DFT results

* Y5Zn2Te2 in Cmce: r2SCAN+rVV10 maximum ρλ over the transport axes 53.5 ×10⁻¹⁶ Ω m², spin polarisation of the current 52 %
* CrNiPt6 intermetallic in P4/mmm: r2SCAN maximum ρλ over the transport axes 6.15 ×10⁻¹⁶ Ω m²